Calculated properties

Q: What does r2SCAN+rVV10 give for fcc Ni (100) on β-W (100)?
A: The work of separation is 6.09 J/m², the shortest distance across is 2.38 Å and the contact potential is -0.14 eV.

Q: What does r2SCAN+rVV10 give for tetragonal Cu2ZnGeSe4 (001) on orthorhombic SrZrO3 (010)?
A: The work of separation is 0.892 J/m², the shortest distance across is 1.92 Å and the interface dipole is 0.309 eV.

Task: estimate the r2SCAN+rVV10 result for the Ag (001)–YF3 (111) interface (remark: this method failed a lab check: a work of adhesion's change between two substrates).
Answer: work of separation 0.48 J/m², work of adhesion (at most twice the metal's surface energy) 0.48 J/m² and contact angle 129 degrees

Q: What does r2SCAN+rVV10 give for orthorhombic Zr2Se (010) on tetragonal KN3 (100) (remark: this method failed a lab check: work of separation)?
A: The work of separation is 1.49 J/m².

Task: estimate the r2SCAN+rVV10 result for tetragonal MnAl (201) on trigonal CaMg2Bi2 (10-11) (remark: this method failed a lab check: work of separation).
Answer: work of separation 1.04 J/m²

Q: What does r2SCAN+rVV10 give for CsCl-type NdHg (100) on CdSb-type ZnAs (010) (remark: this method failed a lab check: work of separation)?
A: The work of separation is 2.25 J/m².

Q: What does r2SCAN+rVV10 give for the Rh (001)–rutile-structured TiO2 (101) interface (remark: this method failed a lab check: a work of adhesion's change between two substrates)?
A: The work of separation is 1.97 J/m², the work of adhesion (at most twice the metal's surface energy) is 1.97 J/m² and the contact angle is 111 degrees.

Task: estimate the r2SCAN+rVV10 result for cubic CaS (100) on cubic Li2S (111).
Answer: work of separation 0.431 J/m², shortest distance across 2.45 Å and interface dipole 0.351 eV

Q: What does r2SCAN+rVV10 give for orthorhombic TiGe2 (010) on rhombohedral MgPdF6 (0001) (remark: this method failed a lab check: work of separation)?
A: The work of separation is 2.63 J/m².

Q: What does r2SCAN+rVV10 give for trigonal SrMg2As2 (10-11) on olivine-type BeAl2O4 (100)?
A: The work of separation is 1.74 J/m², the shortest distance across is 1.96 Å and the interface dipole is -0.167 eV.

Task: estimate the r2SCAN+rVV10 result for cubic CoSi (111) on orthorhombic Ti3B4 (001), coincidence cell 2.
Answer: work of separation 4.31 J/m², shortest distance across 2.23 Å and contact potential 1.10 eV

Task: estimate the r2SCAN+rVV10 result for trigonal MgO2H2 (0001) on cubic InP (111)B.
Answer: work of separation 0.634 J/m², shortest distance across 2.21 Å and interface dipole -3.10 eV

Q: What does r2SCAN+rVV10 give for fcc Cu (111) on monoclinic Ga2O3 (100) (remark: this method failed a lab check: work of separation)?
A: The work of separation is 0.818 J/m².

Q: What does r2SCAN+rVV10 give for α-Al (100) on rhombohedral LiCoO2 (10-14), coincidence cell 2 (remark: this method failed a lab check: work of separation)?
A: The work of separation is 2.58 J/m².

Q: What does r2SCAN+rVV10 give for P6/mmm LaCu2(10-11) on Pm-3m Sc3InN(100), fit 2?
A: The work of separation is 2.02 J/m², the shortest distance across is 2.08 Å and the contact potential is -0.297 eV.

Task: estimate the r2SCAN+rVV10 result for hexagonal WN (0001) on hexagonal Hf (0001).
Answer: work of separation 6.03 J/m², shortest distance across 2.04 Å and contact potential 2.59 eV

Task: estimate the r2SCAN+rVV10 result for rhombohedral Bi2GeTe4 (0001) on cubic CaF2 (111).
Answer: work of separation 0.21 J/m², shortest distance across 3.20 Å and interface dipole 0.16 eV

Task: estimate the r2SCAN+rVV10 result for tetragonal MoO2 (101) on monoclinic B4C (010) (remark: this method failed a lab check: work of separation).
Answer: work of separation 2.90 J/m²

Task: estimate the r2SCAN+rVV10 result for the NiAl (110)–Hf-terminated HfB2 (0001) interface.
Answer: work of separation 4.21 J/m², work of adhesion (at most twice the metal's surface energy) 4.00 J/m², contact angle 0 degrees and spacing 2.36 Å

Q: What does r2SCAN+rVV10 give for trigonal Co2AlSi2 (11-20) on α-W (110), coincidence cell 3?
A: The work of separation is 4.71 J/m², the shortest distance across is 2.55 Å and the contact potential is 0.0293 eV.

Task: estimate the r2SCAN+rVV10 result for cubic CoGa (110) on cubic BaTe (100) (remark: this method failed a lab check: work of separation).
Answer: work of separation 0.765 J/m²

Q: What does r2SCAN+rVV10 give for cubic TbHg (111) on tetragonal BaTe3 (100) (remark: this method failed a lab check: work of separation)?
A: The work of separation is 3.05 J/m².

Q: What does r2SCAN+rVV10 give for P4/nmm CuMnAs(001) on Pm-3n Nb3Te(100)?
A: The work of separation is 3.30 J/m², the shortest distance across is 2.64 Å and the contact potential is 1.01 eV.

Q: What does r2SCAN+rVV10 give for orthorhombic CaSO4 (010) on rhombohedral AlF3 (01-12)?
A: The work of separation is 0.928 J/m², the shortest distance across is 1.86 Å and the interface dipole is -1.98 eV.

Q: What does r2SCAN+rVV10 give for monoclinic NbSb2 (001) on tetragonal BaMoO4 (001), coincidence cell 3 (remark: this method failed a lab check: work of separation)?
A: The work of separation is 1.05 J/m².

Task: estimate the r2SCAN+rVV10 result for cubic IrP3 (110) on cubic Mg2Sn (110).
Answer: work of separation 1.92 J/m², shortest distance across 2.49 Å and interface dipole 0.46 eV

Q: What does r2SCAN+rVV10 give for I-42m Zr3GeO8(101) on F-43m HoNiSb(110)?
A: The work of separation is 1.68 J/m² and the shortest distance across is 2.10 Å.

Task: estimate the r2SCAN+rVV10 result for Pa-3 PdAs2(100) on Fm-3m Au(111).
Answer: work of separation 1.72 J/m², shortest distance across 2.44 Å and contact potential -0.0994 eV

Task: estimate the r2SCAN+rVV10 result for cubic HfB12 (110) on cubic RuAl (110), coincidence cell 2.
Answer: work of separation 4.85 J/m², shortest distance across 2.02 Å and contact potential 0.354 eV

Task: estimate the r2SCAN+rVV10 result for bcc Na (110) on bcc Nb (110), coincidence cell 3.
Answer: work of separation 1.28 J/m², shortest distance across 3.04 Å and contact potential -1.77 eV

Task: estimate the r2SCAN+rVV10 result for C15 NdMg2 (110) on rhombohedral BaSnF6 (01-12) (remark: this method failed a lab check: work of separation).
Answer: work of separation 3.02 J/m²

Task: estimate the r2SCAN+rVV10 result for tetragonal BaTiO3 (100) on hexagonal ZnS (10-10) [4H polytype].
Answer: work of separation 0.889 J/m², shortest distance across 1.89 Å and interface dipole -2.62 eV